## strontium bismuth hydride Sr2BiH (space group P4/nmm)
r²SCAN+rVV10 results
unit cell volume (8 atoms): 275.8 Å³
volume per atom: 34.47 Å³

## Sc2Zn intermetallic (space group I4/mmm)
r²SCAN results
unit cell volume: 125.7 Å³
number of atoms in the cell: 6

## Re2MoSe4Te2 (space group P3m1)
r²SCAN+rVV10 results
unit cell volume: 210.0 Å³
number of formula units Z: 1

## beta-Ag8SnSe6
PBE results
cell volume V (30 atoms): 721.6 Å³

## Ni2Cu3Al3 intermetallic (space group P-62m)
r²SCAN results
unit cell volume (Z = 1): 98.48 Å³

## CrRuPt4 intermetallic (space group Amm2)
PET-OMat-S (machine-learned potential) results
cell volume V: 178.1 Å³
number of formula units Z: 2

## Mg3Al3Si2TaO14 (space group P321)
HSE06 results
unit cell volume: 243.6 Å³
number of formula units Z: 1

## BiSbI6 (space group R3)
PBE+D3(BJ) results
volume of the conventional unit cell (hexagonal axes, Z = 3): 990.2 Å³
volume per atom: 41.26 Å³